First-principles data

According to r2SCAN meta-GGA, rhombohedral Y2CS in R-3m has a rms displacement at 298 K (Y, c) of 0.064 Å, a rms displacement at 298 K (Y, perpendicular to c) of 0.067 Å, a rms displacement at 298 K (C, c) of 0.077 Å, a rms displacement at 298 K (C, perpendicular to c) of 0.078 Å, a rms displacement at 298 K (S, c) of 0.069 Å and a rms displacement at 298 K (S, perpendicular to c) of 0.073 Å.
At the vdW-DF2 level, monoclinic TlAlSSe in Pm shows a shear modulus (Hill average) of 9.26 GPa, a Young's modulus (Hill average) of 24.39 GPa and a Poisson's ratio (Hill average) of 0.317.
According to r²SCAN+rVV10, monoclinic C13H16N2O9 in P21 has a mean Bader charge (C) of 0.76 e, a mean Bader charge (H) of 0.22 e, a mean Bader charge (O) of -1.20 e and a mean Bader charge (N) of -1.30 e.
According to r2SCAN meta-GGA, a (010)-oriented surface of monoclinic Be2Zn3SSe4 in Cm (slab thickness = 7.6 Å) has a surface electron affinity of 3.00 eV.
According to DFT (PBEsol), triclinic Hg2SnGeSb3P in P1 (pressurized to 2 GPa) has a longest distance from Sb to its first shell of neighbours of 2.815 Å and a change in volume of -3.684 %.
According to r²SCAN+rVV10, Pb2ZnO2Br2 in C2/m has an exfoliation energy of 25.4 meV/Å², an exfoliation energy of 81 meV/atom and a layer ionisation energy of 5.95 eV.
At the r2SCAN meta-GGA level, rhombohedral Ag3InF6 in R-3c (remark: without LO-TO splitting) shows a highest zone-center phonon frequency of 481 cm⁻¹.
At the r2SCAN meta-GGA level, orthorhombic SrPdAu in Imma shows a states at the Fermi level per eV per atom of its element (Sr 4d) of 0.22, a states at the Fermi level per eV per atom of its element (Pd 4d) of 0.098 and a states at the Fermi level per eV per atom of its element (Au 5d) of 0.045.
At the r2SCAN meta-GGA level, Mg4TaPd5 in P4/mmm shows a colour CIELAB (L*) of 84, a colour CIELAB (a*) of -3, a colour CIELAB (b*) of 9 and a colour CIELAB (C*) of 10.
At the r2SCAN meta-GGA level, SrAlON in Pca21 (remark: signs depend on the cell's orientation) shows an ions' part of the Pockels coefficient (r33) of -0.56 pm/V, an ions' part of the Pockels coefficient (r42) of 0.84 pm/V, an ions' part of the Pockels coefficient (r23) of 0.43 pm/V, an ions' part of the Pockels coefficient (r51) of -0.78 pm/V and an ions' part of the Pockels coefficient (r13) of -0.47 pm/V.
According to r2SCAN meta-GGA, tetragonal YMn4P2 in P42/mnm has an elastic constant (C11) of 153 GPa, an elastic constant (C12) of 41.7 GPa, an elastic constant (C13) of 49.4 GPa, an elastic constant (C33) of 215 GPa, an elastic constant (C44) of 87.2 GPa and an elastic constant (C66) of 99.9 GPa.
According to r2SCAN meta-GGA, hexagonal SrAuAs in P-6m2 (pressurized to 0.5 GPa) has a calculated band gap of 0.00 eV.
According to r²SCAN+rVV10, cubic Fr2NaNdBr6 in Fm-3m has a volume of 37.2 Å³ per atom.
At the r2SCAN meta-GGA level, trigonal Hf3ZrZn8 in P3m1 shows a nearest neighbours (Zn–Zn) of 2.52 Å, a nearest neighbours (Hf–Zn) of 3.00 Å and a nearest neighbours (Zr–Zn) of 3.01 Å.
At the r²SCAN+rVV10 level, glassy 75.6ZnO–20.7HfO2–3.6Ga2O3 (mol%) (remark: a learned potential made the glass) shows a density of 6.37 g/cm³.
According to r2SCAN meta-GGA, Tb2Fe2Si2C in C2/m has a plasma frequency of 1.49 eV, a rms Fermi velocity of 2.07 ×10⁵ m/s, a resistivity times mean free path of 49.9 ×10⁻¹⁶ Ω m², a lowest plasma frequency of 1.22 eV, a highest plasma frequency of 1.67 eV and a resistivity times mean free path along best axis of 39.3 ×10⁻¹⁶ Ω m².